Computed values

According to r²SCAN, hexagonal BaZnAl (No. 187) has a volume-normalised absorption cross-section of a small spherical particle in water over 400–700 nm of 28 μm²/μm³ and a volume-normalised absorption cross-section of a small spherical particle in water over 700–1350 nm of 5.7 μm²/μm³. At the r²SCAN+rVV10 level, a MgBr2(0001) [P-3m1]/TlInS2(0001) [P63/mmc] junction shows an ideal work of separation (W_sep) of 0.154 J/m², a smallest cross-interface atomic separation of 3.86 angstrom and an interfacial dipole energy of -0.270 eV. At the r²SCAN level, CrBAsO (Pmc21) shows a Vzz(O) of -7.91 ×10²¹ V/m², an O quadrupolar asymmetry parameter ηQ of 1, a size of the O NMR quadrupolar coupling CQ of 4.90 MHz and a frequency of the uppermost O NQR line of 1.30 MHz. According to r²SCAN, two-layer pseudowollastonite (CaSiO3) (C2/c) has an energy above the ground-state hull of 17 meV/atom, an E_coh per atom of 6.31 eV per atom and a mass per unit volume of 2.92 g/cm^3. As measured, it has a density of 2.91 g/cm³ (pseudowollastonite). According to r²SCAN, double perovskite Sr2DyRuO6 (T = 300 K) has a frequency ω at which the normalized cumulative κL reaches 50% of 60 1/cm and a frequency ω at which the normalized cumulative κL reaches 90% of 165 1/cm. At the r²SCAN level, Mn5AgGe4 (Pbcm) shows a calculated electronic band gap of 0.00 eV. At the r²SCAN+SOC level, monoclinic As2P (No. 12) (remark: The undoped crystal's own electrons and holes change the coefficient by 10 μV/K or more up to 10¹⁸ per cm³ at 900 K, and the second set's often at heavier doping and lower temperature too. Those values hang on the gap, and on giving electrons and holes the same relaxation time. r2SCAN usually makes a gap too narrow. HSE06 gives these bands a gap of 1.47 eV) shows a S (undoped, τ ∝ 1/DOS, 600 K) of -512 μV/K and a S (undoped, τ ∝ 1/DOS, 900 K) of -333 μV/K. At the r²SCAN level, orthorhombic NbW2Mo3 (No. 65) shows an average volume per atom of 16.1 Å³/atom. At the r²SCAN level, monoclinic Ba2Mg3Ag2 (No. 12) shows a stiffness matrix element C44 of 25.3 GPa, a stiffness matrix element C55 of 12.3 GPa, a stiffness matrix element C66 of 15.3 GPa, a stiffness matrix element C15 of 0.4 GPa, a stiffness matrix element C25 of -0.4 GPa and a stiffness matrix element C35 of 0.9 GPa. According to r²SCAN, tetragonal Rh2AgSi (No. 123) has a volume-normalised absorption cross-section of a small spherical particle in water over 400–700 nm of 17 μm²/μm³ and a volume-normalised absorption cross-section of a small spherical particle in water over 700–1350 nm of 5.8 μm²/μm³. According to r²SCAN, rhombohedral Sr3Pd7In2 (No. 166) has a volume-normalised absorption cross-section of a small spherical particle in water over 400–700 nm of 22 μm²/μm³ and a volume-normalised absorption cross-section of a small spherical particle in water over 700–1350 nm of 6.1 μm²/μm³. According to PBEsol+DMFT, cubic Lu3TiO (No. 221) has a largest local d moment surviving at long times in the paramagnet of 0.771 Bohr magnetons, a maximum equal-time d-shell moment of 1.782 Bohr magnetons and a quasiparticle mass enhancement of 1.357. At the HSE06 level, rhombohedral Li2DyNpO6 (No. 148) (remark: 4f levels left out) shows a calculated electronic band gap of 3.14 eV. At the r²SCAN level, La4Co2Ni5 (P2/m) shows an avg. Bader vol. (La) of 21.8 Å3, an avg. Bader vol. (Co) of 17.3 Å3 and an avg. Bader vol. (Ni) of 17.8 Å3. According to r²SCAN+SOC, holes in CuBC4N4 (P-43m) (remark: The holes are so heavy that they may hop rather than move in bands, which the calculation assumes) has a maximum power factor divided by relaxation time at 300 K of 12 ×10¹⁰ W/(m K² s), a maximum power factor divided by relaxation time at 600 K of 13 ×10¹⁰ W/(m K² s) and a maximum power factor divided by relaxation time at 900 K of 12 ×10¹⁰ W/(m K² s). According to r²SCAN+rVV10, tetragonal Sr4SnS5 (No. 79) has an effective hole mass parallel to the ab plane of 12 m₀ and a hole effective mass along the c axis of 0.23 m₀.